CdSnF6 in R-3 by r2SCAN → volume of the unit cell (hexagonal axes) 359.8 Å³, number of formula units Z 3